First-principles data

Co$_2$U$_3$Si$_7$ (Cmmm) was studied in r2SCAN, where its cell volume V (Z = 2) equals 392.9 Å³.

Within r2SCAN, at 300 K with vibrations, alpha-NiS (P63/mmc) is found to have a cell volume V of 56.92 Å³, a number of formula units Z of 2 and a volume per atom of 14.23 Å³.

ZrNi2Zn3 (P6/mmm) was studied in r2SCAN, where its cell volume V equals 83.88 Å³ and its number of formula units Z equals 1.

Within r2SCAN, Ra3LaO4 (C2/m) is found to have a cell volume V (Z = 2) of 344.2 Å³.

Within r2SCAN+rVV10, LiNa$_2$SbSe$_3$ (Pna2$_1$) is found to have a cell volume V (28 atoms) of 733.3 Å³.

AlMo$_2$Ti$_3$ (P4/mmm) was studied in r2SCAN, where its cell volume V (6 atoms) equals 95.99 Å³ and its volume per atom equals 16.00 Å³.

Al$_2$Ga$_2$InSb$_4$As (Cm) was studied in PBE, where its cell volume V (20 atoms) equals 595.7 Å³.

Within PET-OMat-S (machine-learned potential), GaCa$_2$BaO$_4$F (I4/mcm) is found to have a cell volume V (36 atoms) of 510.4 Å³ and a volume per atom of 14.18 Å³.

Within r2SCAN, SrAlLaIn (P4mm) is found to have a cell volume V (4 atoms) of 122.7 Å³ and a volume per atom of 30.67 Å³.

Cs2H2Te (C2/c) was studied in HSE06, where its cell volume V equals 719.6 Å³ and its number of formula units Z equals 4.

Within r2SCAN, lithium scandate (P6$_3$/mmc) is found to have a cell volume V of 99.74 Å³ and a number of atoms in the cell of 8.

Within rev-vdW-DF2, W$_4$TeS$_3$Se$_4$ (Pm) is found to have a cell volume V of 244.4 Å³, a number of atoms in the cell of 12 and a volume per atom of 20.36 Å³.

C15H15NO4S (P-1) was studied in r2SCAN+rVV10, where its cell volume V (72 atoms) equals 689.8 Å³.

Within PBEsol, Ni$_2$HfSi$_2$ (I4/mmm) is found to have a cell volume V of 132.4 Å³ and a number of formula units Z of 2.

CaRhPdGa2 (I-4m2) was studied in r2SCAN, where its cell volume V equals 183.2 Å³ and its number of atoms in the cell equals 10.

Within r2SCAN, Al$_3$Co$_4$Nb (P4/mmm) is found to have a cell volume V of 95.19 Å³, a number of formula units Z of 1 and a volume per atom of 11.90 Å³.

Within r2SCAN+D3(BJ), ytterbium oxychloride (R-3m) is found to have a cell volume V (hexagonal axes) of 323.6 Å³ and a number of atoms in the cell of 18.

Within PBE, Al$_3$NiCo$_2$ (P-3m1) is found to have a cell volume V (6 atoms) of 70.99 Å³.

Within SevenNet-0 (machine-learned potential), Ti$_2$NdCsO$_6$ (P4/mmm) is found to have a cell volume V of 126.9 Å³ and a number of formula units Z of 1.

cadmium sulphide (P3m1) was studied in PBEsol, where its cell volume V (Z = 10) equals 496.2 Å³.

Mo$_4$WSc (C2/m) was studied in PBEsol, where its cell volume V equals 191.1 Å³, its number of atoms in the cell equals 12 and its volume per atom equals 15.93 Å³.

Within r2SCAN+U, Ba$_2$MnO$_6$H$_6$ (P2$_1$/c) is found to have a cell volume V (Z = 2) of 329.4 Å³ and a volume per atom of 10.98 Å³.

BIn$_3$Sb$_2$As$_2$ (Cmm2) was studied in r2SCAN, where its cell volume V equals 434.5 Å³ and its number of formula units Z equals 2.

TaTiGe$_2$ (Pmmm) was studied in PBE, where its cell volume V (Z = 1) equals 66.14 Å³.

K$_8$Se$_3$S (Pm-3m) was studied in PBEsol, where its cell volume V (12 atoms) equals 424.6 Å³.

SnHg$_2$F$_6$ (P-31m) was studied in r2SCAN, where its cell volume V (Z = 1) equals 149.5 Å³.

Ni$_4$Ru$_8$VTi$_3$ (I4/mmm) was studied in r2SCAN+rVV10, where its cell volume V (Z = 2) equals 412.1 Å³.

CuSn$_2$CdO$_4$ (Imm2) was studied in PBE, where its cell volume V (Z = 2) equals 292.7 Å³ and its volume per atom equals 18.29 Å³.

Ni$_5$Pd$_2$Fe (I4/mmm) was studied in r2SCAN, where its cell volume V equals 189.9 Å³ and its number of formula units Z equals 2.

Within PBE, UAcRb$_2$Se$_4$ (R-3m) is found to have a cell volume V (hexagonal axes, 24 atoms) of 829.4 Å³.

Within r2SCAN, scandium fluoride (P6/mmm) is found to have a cell volume V (12 atoms) of 214.2 Å³ and a volume per atom of 17.85 Å³.

Pt$_2$HgS$_3$ (R-3m) was studied in r2SCAN+rVV10, where its cell volume V (hexagonal axes) equals 824.4 Å³, its number of atoms in the cell equals 36 and its volume per atom equals 22.90 Å³.